r2SCAN+rVV10 run on Mo2Se4Te2W [P3m1] finished: splitting of the top two valence bands = 0.50 eV
HSE run on Br7Cs2Ge2Rb [C2/m], Br self-interstitial (Br(i)) (remark: further charges may be stable) finished: (0/-1) charge transition level above the VBM = 0.00 eV, (0/-1) charge transition level below the CBM = 1.77 eV
r2SCAN with HSE06's shift run on HfO2–BaO glass (61 mol% HfO2, 39 mol% BaO) (remark: a learned potential made the glass) finished: calculated Tauc gap energy E_T = 5.36 eV, n (λ = 633 nm) = 1.933
r²SCAN run on In2La8Rh [C2/m] finished: DOS at the Fermi level = 0.98 per eV per atom
r2SCAN+D4 run on LiTe2Zr [P-3m1] finished: compression modulus = 45 GPa
r²SCAN run on Al3LaO12Sr3Ta [Amm2] finished: V/N = 11.5 Å3/atom
HSE run on orthorhombic antiperovskite OSiSr3, La replacing Sr (LaSr), direct coordinates 0.01 0.25 0.06, Wyckoff symbol 4c finished: (+1/0) charge transition level above the VBM = 0.70 eV, (+1/0) charge transition level below the CBM = 0.00 eV
r²SCAN run on CuNi2Sc4 [R-3m] finished: DOS at the Fermi level = 0.70 per eV per atom